| Compound | Symmetry | Theory | Remark | Result |
|---|---|---|---|---|
| FeScSrBaO₆ | F-43m | HSE | not the ground state | bulk modulus B 160 GPa |
| Sc2AuZn | Fm-3m | r²SCAN | - | interband imaginary permittivity ε″ at 3 eV 9.7; interband imaginary permittivity ε″ at 5 eV 7.0 |
| C₁₄H₁₅Cl₂NS | P-1 | r2SCAN+rVV10 | - | volume per atom 10 Å3/atom |
| HfOS | Pnma | HSE | - | theoretical energy band gap 3.2 eV |